indium monofluoride [P4/nmm] / r²SCAN+rVV10 / resistivity times mean free path along worst axis 82.4 ×10⁻¹⁶ Ω m²
Fe₃PtP₈ [P2/m] / r2SCAN meta-GGA / resistivity times mean free path along worst axis 467 ×10⁻¹⁶ Ω m²
TaIr₂Cu [I4/mmm] / r2SCAN meta-GGA / resistivity times mean free path along worst axis 13.6 ×10⁻¹⁶ Ω m²
VFe₅Pt₆ [Cmmm] / r2SCAN meta-GGA / resistivity times mean free path along worst axis 15.7 ×10⁻¹⁶ Ω m² / spin polarisation of current 30 %
Co₂Pt [Pnma] / r2SCAN meta-GGA / resistivity times mean free path along worst axis 12.3 ×10⁻¹⁶ Ω m² / spin polarisation of current 45 %
NaFe₃(CO₃)₄ [R32] / r²SCAN+U / resistivity times mean free path along worst axis 315 ×10⁻¹⁶ Ω m²
gold pentafluoride [C2/c] / r²SCAN+rVV10 / resistivity times mean free path along worst axis 85.6 ×10⁻¹⁶ Ω m² / spin polarisation of current 22 %
Ca₂Ga₃Si [Cm] / r2SCAN meta-GGA / resistivity times mean free path along worst axis 24.9 ×10⁻¹⁶ Ω m²
MnIr₄Al₅ [P4/mmm] / r2SCAN meta-GGA / resistivity times mean free path along worst axis 41.6 ×10⁻¹⁶ Ω m²
Ti₄PdZn [P4/mmm] / r2SCAN meta-GGA / resistivity times mean free path along worst axis 21.6 ×10⁻¹⁶ Ω m²
Ti₄CrTc₅ [P4/mmm] / r2SCAN meta-GGA / resistivity times mean free path along worst axis 12.2 ×10⁻¹⁶ Ω m² / spin polarisation of current 3 %
Ba2PdSi [Amm2] / r2SCAN meta-GGA / resistivity times mean free path along worst axis 119 ×10⁻¹⁶ Ω m²
MnSn3 [P-1] / r2SCAN meta-GGA / resistivity times mean free path along worst axis 34.9 ×10⁻¹⁶ Ω m²
VAu₈Al₂ [Cm] / r2SCAN meta-GGA / resistivity times mean free path along worst axis 36.0 ×10⁻¹⁶ Ω m²
CoGe₄ [P3₁21] / r2SCAN meta-GGA / resistivity times mean free path along worst axis 87.9 ×10⁻¹⁶ Ω m²
Zr₉C₂N₄ [P3̄c1] / r2SCAN meta-GGA / resistivity times mean free path along worst axis 19.7 ×10⁻¹⁶ Ω m² / spin polarisation of current -1 %
CaEu2NbO6 [P21/c] / r2SCAN meta-GGA / resistivity times mean free path along worst axis 698 ×10⁻¹⁶ Ω m²
SrIrSi [Cmce] / r2SCAN meta-GGA / resistivity times mean free path along worst axis 292 ×10⁻¹⁶ Ω m²
BaCu₂Al₂ [I4/mmm] / r2SCAN meta-GGA / resistivity times mean free path along worst axis 22.6 ×10⁻¹⁶ Ω m²
CeRh₂Sn [Amm2] / r2SCAN meta-GGA / resistivity times mean free path along worst axis 84.4 ×10⁻¹⁶ Ω m²
SrY₂In₂ [P4/mbm] / r2SCAN meta-GGA / resistivity times mean free path along worst axis 34.2 ×10⁻¹⁶ Ω m² / spin polarisation of current -14 %
NdMg₁₂ [I4/mmm] / r2SCAN meta-GGA / resistivity times mean free path along worst axis 26.9 ×10⁻¹⁶ Ω m²
In₅Bi₂Te [Cm] / r²SCAN+rVV10 / resistivity times mean free path along worst axis 18.5 ×10⁻¹⁶ Ω m²
Ca₂Rh₃Au [R3̄m] / r2SCAN meta-GGA / resistivity times mean free path along worst axis 48.0 ×10⁻¹⁶ Ω m²
LaGdZn₆Si₃ [P6̄] / r2SCAN meta-GGA / resistivity times mean free path along worst axis 90.8 ×10⁻¹⁶ Ω m²
Ti₂PdPt [P4/mmm] / r2SCAN meta-GGA / resistivity times mean free path along worst axis 10.8 ×10⁻¹⁶ Ω m²
LuCoGe₂ [Cmcm] / r2SCAN meta-GGA / resistivity times mean free path along worst axis 39.9 ×10⁻¹⁶ Ω m²
Mg₅Ag [Cm] / r2SCAN meta-GGA / resistivity times mean free path along worst axis 13.9 ×10⁻¹⁶ Ω m²
HfCoBC [P4/nmm] / r2SCAN meta-GGA / resistivity times mean free path along worst axis 23.9 ×10⁻¹⁶ Ω m² / spin polarisation of current -1 %
Y₂Ni₃RuP₄ [P4̄m2] / r2SCAN meta-GGA / resistivity times mean free path along worst axis 41.2 ×10⁻¹⁶ Ω m² / spin polarisation of current 18 %
Hf2VPd4As4 [Pm] / r2SCAN meta-GGA / resistivity times mean free path along worst axis 95.5 ×10⁻¹⁶ Ω m² / spin polarisation of current 5 %
Pb₆As₂PI₃ [C2/m] / r²SCAN+rVV10 / resistivity times mean free path along worst axis 695 ×10⁻¹⁶ Ω m²